DFT results

crystal; space group; functional; result
triclinic Zr3TeO8; P1; DFT (r2SCAN); "shear modulus 79 GPa; Young's modulus 205 GPa"
Sr2MgBiP; Cmc21; r²SCAN+rVV10; "shear modulus 25.7 GPa; Young's modulus 63.4 GPa; Poisson ratio 0.23; density 4.83 g/cm³; hydrostatic bulk modulus 38.9 GPa; universal anisotropy index 0.13"
hexagonal Zr6GaBi2; P-62m; DFT (r2SCAN); "shear modulus 54.0 GPa; Young's modulus 139 GPa; Poisson ratio 0.28; density 8.36 g/cm³; hydrostatic bulk modulus 106 GPa; universal anisotropy index 0.18"
rhombohedral Sr2PI; R-3m; DFT (r2SCAN); "shear modulus 20 GPa; Young's modulus 49 GPa"